DFT results

compound; symmetry; system; method; result
tetragonal SnLa₃C₂; I4/mmm; -; SCAN; near-Fermi-level density of states (DOS, window half-width ≈ 0.2 eV) 0.296 states/eV per atom
Rh3Pt; I4/mmm; -; vdW-DF-C09; "near-Fermi-level density of states (DOS, window half-width ≈ 0.2 eV) 1.511 states/eV per atom; Fermi-surface average of vF 4.163 10⁵ m/s"
hexagonal Zn₃Si; P6₃/mmc; in the unit cell of Cu₃Si; r2SCAN; near-Fermi-level density of states (DOS, window half-width ≈ 0.2 eV) 0.303 states/eV per atom
orthorhombic BiGaS₄; Cmmm; -; mTASK; near-Fermi-level density of states (DOS, window half-width ≈ 0.2 eV) 0.450 states/eV per atom